| compound | space group | functional | unit-cell volume (26 atoms) [Å³] |
|---|---|---|---|
| Cs2Cd3F8 | C2/m, no. 12 | DFT (r2SCAN) | 545.5 |